Calculated properties

* trigonal Al5Cu2Ag5 (P3m1): optB88-vdW volume of the conventional unit cell 194.6 Å³, number of formula units Z 1
* InCu2Sn4 (R-3m): HSE12 volume of the conventional unit cell (hexagonal axes, Z = 3) 485.8 Å³
* tetragonal BiScO2I2 (P4mm): r²SCAN+D3(BJ) volume of the conventional unit cell 136.4 Å³, number of atoms in the cell 6
* Ag3AsS4 (Pmn21): r²SCAN-L volume of the conventional unit cell 361.4 Å³, number of atoms in the cell 16, volume per atom 22.59 Å³